When cubic CsKAgSbCl<sub>6</sub> (F-43m) is calculated with revPBE+D3(BJ), the unit cell volume is 1229 Å³ and the number of formula units Z is 4.